Calculated properties

Compound; Space group; Theory; Total spin moment [μB/formula unit]
orthorhombic CsCuCl2; Amm2; r2SCAN+rVV10; 0.00